Computed values

Task: estimate the PET-OMat-S (machine-learned potential) result for Sr2STe [R-3m].
Answer: cell volume (hexagonal axes) 391.5 Å³, number of formula units Z 3 and volume per atom 32.63 Å³

Q: What does r2SCAN meta-GGA give for MoZn₅ [Cmmm, orthorhombic]?
A: The unit cell volume is 168.5 Å³, the number of atoms in the cell is 12 and the volume per atom is 14.04 Å³.

Task: estimate the DFT (PBEsol) result for Y₂CoRuGa [Imm2, orthorhombic].
Answer: unit cell volume (10 atoms) 185.3 Å³

Q: What does GFN1-xTB (tight binding) give for In₇AlP₈ [R3m, rhombohedral]?
A: The cell volume (hexagonal axes) is 1243 Å³, the number of formula units Z is 3 and the volume per atom is 25.89 Å³.

Q: What does r2SCAN meta-GGA give for GeSiON2 [Cm]?
A: The volume of the conventional unit cell is 254.4 Å³ and the number of atoms in the cell is 20.

Q: What does r²SCAN+rVV10 give for CsCePdS₃ [P2₁/m, monoclinic]?
A: The volume of the unit cell (12 atoms) is 339.2 Å³.

Q: What does r2SCAN meta-GGA give for MgCuSn [F-43m]?
A: The cell volume is 235.3 Å³ and the number of atoms in the cell is 12.

Task: estimate the MACE-MPA-0 (machine-learned potential) result for ScAlO₃ [Imma, orthorhombic].
Answer: cell volume V (Z = 4) 194.7 Å³

Task: estimate the GFN1-xTB (tight binding) result for ordered In₀.₅Ga₀.₅P [Pmn2₁, orthorhombic].
Answer: volume of the conventional unit cell 192.2 Å³, number of atoms in the cell 8 and volume per atom 24.02 Å³

Task: estimate the r²SCAN+rVV10 result for YWSbO7 [P-1].
Answer: unit cell volume 481.2 Å³ and number of formula units Z 4

Task: estimate the HSE06 hybrid DFT result for FrNa₂AsS₄ [I-42m, tetragonal].
Answer: volume of the unit cell 471.1 Å³ and number of atoms in the cell 16

Task: estimate the DFT (PBEsol) result for NbInSn [Cmcm, orthorhombic].
Answer: unit cell volume (12 atoms) 243.5 Å³

Task: estimate the EAM (force field) result for W₂Pt [Fm-3m, cubic].
Answer: volume of the unit cell (12 atoms) 229.7 Å³

Q: What does DFT (PBE) give for CaAuZn [Pnma, orthorhombic]?
A: The cell volume V is 261.0 Å³ and the number of formula units Z is 4.

Task: estimate the PBE+U result for TmGd2Ru [Pnma].
Answer: volume of the unit cell (Z = 4) 431.5 Å³ and volume per atom 26.97 Å³

Task: estimate the r2SCAN meta-GGA result for CdAu₂F₈ [P422, tetragonal].
Answer: cell volume (11 atoms) 168.4 Å³

Q: What does MACE-MPA-0 (machine-learned potential) give for CrFe₂Al [F-43m, cubic]?
A: The unit cell volume is 197.3 Å³ and the number of formula units Z is 4.

Q: What does r²SCAN+SOC give for CaYIr₄ [F-43m, cubic]?
A: The volume of the conventional unit cell (24 atoms) is 427.5 Å³.

Task: estimate the PBE0 result for In₄NP₂As [Cm, monoclinic].
Answer: unit cell volume (16 atoms) 373.2 Å³

Task: estimate the PET-OMat-S (machine-learned potential) result for Sc₃Zn [I4/mmm, tetragonal].
Answer: unit cell volume 172.6 Å³, number of formula units Z 2 and volume per atom 21.57 Å³

Q: What does DFT (PBEsol) give for HfNi₂Si₂ [I4/mmm, tetragonal]?
A: The cell volume is 133.0 Å³ and the number of formula units Z is 2.

Q: What does r2SCAN meta-GGA give for TiCo₃Pd₅ [Imm2, orthorhombic]?
A: The volume of the unit cell (18 atoms) is 249.0 Å³.

Task: estimate the DFT (PBEsol) result for Sr₂Co₂GeSi [P4mm, tetragonal].
Answer: unit cell volume 134.1 Å³ and number of formula units Z 1

Task: estimate the r2SCAN meta-GGA result for Pt.
Answer: volume of the unit cell (4 atoms) 61.17 Å³

Q: What does HSE06+D3 give for AlSiAs [Pnma, orthorhombic]?
A: The unit cell volume is 258.2 Å³, the number of atoms in the cell is 12 and the volume per atom is 21.52 Å³.

Task: estimate the DFT (PBEsol) result for Pb₂TeSe [Pmmm, orthorhombic].
Answer: unit cell volume 371.1 Å³ and number of formula units Z 3

Task: estimate the r2SCAN meta-GGA result for LiPdGaGe [Pbam].
Answer: volume of the conventional unit cell 759.8 Å³ and number of formula units Z 12

Q: What does HSE06 hybrid DFT give for Ga₅N₃As₂ [R3m, rhombohedral]?
A: The unit-cell volume (hexagonal axes, 30 atoms) is 464.3 Å³.

Task: estimate the DFT (PBE) result for OsAgS₃ [R3c, rhombohedral].
Answer: cell volume (hexagonal axes) 546.2 Å³ and number of formula units Z 6

Task: estimate the r²SCAN+rVV10 result for MoHgInF₆ [P312, trigonal] (remark: doubtful: it relaxed to a cell whose proportions differ from the given one's by over 8%).
Answer: conventional cell volume 175.5 Å³, number of formula units Z 1 and volume per atom 19.50 Å³

Q: What does DFT (PBEsol) give for Mn₄Rh₈Al₃Si [Pm-3m, cubic]?
A: The cell volume V is 210.6 Å³ and the number of atoms in the cell is 16.

Q: What does DFT (PBEsol) give for NiCoGe₄ [Cmmm, orthorhombic]?
A: The conventional cell volume is 198.3 Å³, the number of formula units Z is 2 and the volume per atom is 16.53 Å³.